K2SnNb3O8F (No. 8) by DFT-r2SCAN → root-mean-square band velocity at EF 4.69 10⁵ m/s